DFT results

At the r²SCAN level, NaH (space group Fm-3m) (at a temperature of 300 K) shows a median free path of the heat carriers of 28 nm, a thermal-conductivity-weighted median phonon group velocity of 3.0 km s⁻¹ and a median relaxation time of heat-carrying phonons of 8.4 ps.

At the HSE06 level, Hf2CrZn (space group P4/mmm) shows a calculated energy band gap of 0.00 eV.